Simulation summary

Crystal & Symmetry & Theory & Remark & Result \\
\hline
Fe6ZnSi & P4/mmm & r²SCAN & doubtful: it relaxed to a cell whose proportions differ from the given one's by over 8% & conventional cell volume (8 atoms) 93.73 Å³ \\
B2 TiCo & - & OFR2 & - & cell volume 26.60 Å³; number of atoms in the cell 2; volume per atom 13.30 Å³ \\
Al7BN8 & P3m1 & GGA-PBE & - & conventional cell volume 160.1 Å³; number of atoms in the cell 16 \\
monoclinic Br3 Cl2 Na3 O4 & C2/m, No. 12 & r²SCAN & - & unit cell volume 502.6 Å³; number of atoms in the cell 24 \\